{"formula": "GaAl2N3", "sg": "Cm", "xc": "CHGNet 0.3.0 (machine-learned potential)", "unit-cell volume (Z = 4) [Å³]": 263.1, "volume per atom [Å³]": 10.96}
{"formula": "monoclinic V6O13", "sg": "C2/m, #12", "xc": "LAK", "volume of the conventional unit cell [Å³]": 442.7, "number of atoms in the cell": 38, "volume per atom [Å³]": 11.65}
{"formula": "rhombohedral Al2SbP", "sg": "R-3m, #166", "xc": "DFT (PBEsol)", "volume of the unit cell (hexagonal axes) [Å³]": 232.0, "number of atoms in the cell": 12}
{"formula": "PtSiCSn", "sg": "P3m1", "xc": "rev-vdW-DF2", "unit cell volume (8 atoms) [Å³]": 130.1, "volume per atom [Å³]": 16.26}